HSE gives CdHg2S2Se (space group Cmc2_1) (at 1.5 GPa) a distance from Se to its farthest first-shell neighbor of 2.650 Å and a volumetric change of -2.507 %.
r²SCAN gives Cd4SeTeS2 (space group Amm2) a distance from Se to its farthest first-shell neighbor of 2.679 Å.